Simulation summary

We ran r2SCAN on YAu4GaAl2 (R-3m) and found that its atomic volume is 18.8 Å³/atom.
We ran r²SCAN with HSE06 band edges on F on O's site in Sc2WO6 (P42/mnm) (site 4f at 0.29 0.29 0) (remark: further charges may be stable) and found that its N_unpaired (q = +1) is 0.00 and its N_unpaired (q = 0) is 1.
We ran BEEF-vdW on BrN₃Sr (P2₁/m, no. 11) (fixed SrN₃Cl cell) and found that its calculated smallest valence-to-conduction band gap at the same k-point is 3.959 eV.
We ran HSE06 on Ca₂IrMnO₆ (C2/m, no. 12) and found that its largest absolute integrated magnetization in any Mn atomic sphere is 2.88 μ_B, its largest absolute integrated magnetization in any Ir atomic sphere is 0.55 μ_B and its largest absolute integrated magnetization in any O atomic sphere is 0.10 μ_B.
We ran r²SCAN+rVV10 on BrCl₅Cs₂Tc (I4mm, no. 107) and found that its principal component of the electric field gradient at the cesium site is -1.04 ×10²¹ V/m², its Cs-site field-gradient asymmetry parameter is 0.28, its Cs quadrupolar coupling magnitude is 0.086 MHz, its highest zero-field quadrupole resonance frequency of the Cs nuclei is 0.018 MHz, its principal component of the electric field gradient at the technetium site is 0.98 ×10²¹ V/m² and its Tc-site field-gradient asymmetry parameter is 0.00.
We ran r2SCAN on LiBeSb (P4/nmm) and found that its G is 22 GPa and its elastic modulus is 56 GPa.
We ran HSE06 on K₂O₆OsTl₃ (C2/m, no. 12) and found that its calculated lowest direct bandgap is 0.29 eV.
When a F-on-O substitution neighboring a Ge-on-Y substitution in cubic yttria is calculated with r2SCAN, the Eb for (F_O-Ge_Y)•• from F_O• + Ge_Y• (energy released on pairing) is 0.26 eV, the Eb for (F_O-Ge_Y)× from F_O• + Ge_Y′ (energy released on pairing) is 0.99 eV, the Eb for (F_O-Ge_Y)′ from F_O× + Ge_Y′ (energy released on pairing) is 1.44 eV and the Eb for (F_O-Ge_Y)′′ from F_O′ + Ge_Y′ (energy released on pairing) is 1.51 eV.